Simulation summary

a hydrogen-like model (on r²SCAN's band mass) gives arsenic on the oxygen site in inverse perovskite Ca3SnO (remark: a hydrogen-like estimate) an acceptor CTL w.r.t. VBM of 0.00 eV and a distance of the deepest charge transition level from the closer band edge of 0.00 eV.
r2SCAN predicts that cubic zinc fluorozirconate (Fm-3m) has a bandgap pressure coefficient αP of -34.2 meV/GPa, a theoretical band gap volume deformation potential of 3.09 eV, a theoretical derivative of the smallest direct gap with respect to ln V of 3.09 eV and a bulk modulus of 90.3 GPa.
HSE06 predicts that orthorhombic BaZn2Si2O7 (Cmcm) (strained +1.5% in shear between [100] and [001]) has a theoretical direct gap Eg,dir of 5.417 eV and an optical transition energy (median) of 13.42 eV.
r2SCAN predicts that rhombohedral Zr3C2Cl2 (R-3m) has a net spin moment of 0.00 μ_B/atom.
PBEsol gives orthorhombic TiAu4Zn3 (Cmmm) a N(E) within ~0.4 eV of EF of 0.494 states/eV per atom and a total energy with respect to the P4/mmm-ordered phase of 3.931 meV atom⁻¹.
r2SCAN predicts that tetragonal Ni2RhGa3 (P4/mmm) has an ε2^inter(0.5 eV) of 49, an ε2^inter(0.75 eV) of 36, an ε2^inter(1 eV) of 26, an ε2^inter(1.25 eV) of 20, an ε2^inter(1.5 eV) of 11 and an ε2^inter(2 eV) of 12.
r²SCAN+rVV10 gives Sr4GeSe5 (I4) a main component Vzz of the EFG tensor at Sr of -0.98 ×10²¹ V/m², a quadrupole asymmetry parameter for strontium of 0.59, a magnitude of the Sr quadrupole coupling constant of 7.22 MHz, a highest Sr NQR frequency of 1.17 MHz, a main component Vzz of the EFG tensor at Ge of -11.7 ×10²¹ V/m² and a quadrupole asymmetry parameter for germanium of 0.00.
r²SCAN + SOC gives hole-type charge carriers in rhombohedral ordered Hg0.2Cd0.8Te (R3m) (remark: The undoped crystal's own electrons and holes change the coefficient by 10 μV/K or more up to 10¹⁸ per cm³ at 600 K and up to 10¹⁹ at 900 K, and the second set's often at heavier doping and lower temperature too. Those values, of which some even have their sign reversed, hang on the gap, and on giving electrons and holes the same relaxation time. r2SCAN usually makes a gap too narrow. HSE06 gives these bands a gap of 0.75 eV) a Seebeck coefficient at 900 K and a carrier concentration of 1e+18 cm⁻³ of -107 μV/K, a Seebeck coefficient at 900 K and a carrier concentration of 1e+19 cm⁻³ of 318 μV/K, a Seebeck coefficient at 900 K and a carrier concentration of 1e+20 cm⁻³ of 194 μV/K and a Seebeck coefficient at 900 K and a carrier concentration of 1e+21 cm⁻³ of 81 μV/K.
PBEsol predicts that rhombohedral ordered Mg0.25Hg0.25Zn0.5S (R3m) has a lowest zone-center optical phonon frequency (negative if imaginary) of 30.85 cm⁻¹.
r²SCAN+rVV10 predicts that amorphous Zn57Sn43 oxide (remark: a learned potential made the glass; this method failed its lab check; its conductivities tend to be low) has a κAF at 600 K of 0.921 W/m-K.
r2SCAN predicts that Ni2PtGe (I4/mcm) has a bulk resistivity times mean free path along the axis where the product is largest of 32.2 ×10⁻¹⁶ Ω m².
r²SCAN+D3(BJ)-ATM predicts that tetragonal KLiZnTe2 (I-4m2) (remark: doubtful) has an orientationally averaged effective hole mass (harmonic average) of 0.675 m_0.
r²SCAN and HSE06 predicts that orthorhombic Ca3CrN3 (Cmcm) has an εs of 19.2.
r²SCAN+rVV10 gives the SrGeTeO6(11-20)/PrAlO3(10-11) interface a work of separation W_sep of 1.89 J/m^2, a smallest cross-interface atomic separation of 1.83 angstrom and an interface dipole Δ of -0.63 eV.
r²SCAN + SOC predicts that tetragonal Ti4CoCu (P4/mmm) has an orbital magnetic moment of cobalt with spins along c of 0.034 μ_B.
r²SCAN shifted to the HSE06 gap gives orthorhombic BaSrCaWO6 (P222) a photon energy at which the direct absorption coefficient reaches 1 μm⁻¹ of 4.76 eV, a theoretical E_onset − Eg of 0.41 eV, a photon energy at which the direct absorption coefficient reaches 10 μm⁻¹ of 4.97 eV, a direct absorption coefficient at 589 nm of 0.00 per μm and a photovoltaic efficiency limit of a 0.5 μm film from direct optical transitions of 0.0 %.
HSE06 gives an orthorhombic BaZnCl4(010) slab (Pbcn) (top layer 2 Cl, then Zn, from the bulk band edges) a surface ionisation energy of 8.50 eV.
HSE06 predicts that trigonal SrMgNiF6 (P-31c) has a largest sphere-integrated Ni moment magnitude of 1.76 μ_B.
r²SCAN+rVV10 predicts that monoclinic C6H16GaNO (P21) has a mh* along b of 3.2 m_0, a mh* (4° from a*) of 10 m_0 and a m* of holes at 4° from the c-axis of 20 m_0.
r2SCAN gives orthorhombic Ta5B6 (Cmmm) (at T = 300 K) (remark: metallic, and in good metals electrons carry most of the heat; the lattice part leaves out scattering by electrons, so may be too high) a lattice thermal conductivity along the a axis of 91 W/m-K, a b-axis lattice thermal conductivity of 47 W/m-K and a κL along c of 71 W/m-K.
HSE06 gives rhombohedral SrGaB2S6 (R-3) a N(E) within ~0.4 eV of EF of 0.556 states/eV per atom.
r²SCANh gives a neutral Se vacancy (site 3 of 3) in Cd5HgSSe5 (R3) (24-atom cell) a theoretical maximum gap around the Fermi energy of 1.389 eV and a theoretical energy gap between occupied and unoccupied states of 1.389 eV.
r2SCAN gives manganese on the iron site in monoclinic LiFeSi2O6 (C2/c) (1/4 substitution) (remark: not the ground state) a ΔE_sub of -0.90 eV.
r2SCAN gives Pd4AgB (Immm) a plasma frequency of 4.14 eV, an RMS Fermi velocity of 5.64 ×10⁵ m/s, a product of resistivity and mean free path of 17.0 ×10⁻¹⁶ Ω m², a minimum unscreened plasma frequency of 4.05 eV, a ħω_p (max) of 4.23 eV and a resistivity × MFP along the best axis of 16.4 ×10⁻¹⁶ Ω m².